First-principles data

- La2MgSiO6 in R-3: PBEsol cell volume V (hexagonal axes, 30 atoms) 328.2 Å³
- Zr5Mo in P-1: r2SCAN cell volume V 131.0 Å³, number of atoms in the cell 6
- LaRhSi in P213: r2SCAN cell volume V (Z = 4) 261.1 Å³, volume per atom 21.76 Å³
- NbPtCuNi3 in R3m: SevenNet-0 (machine-learned potential) cell volume V (hexagonal axes, Z = 3) 228.0 Å³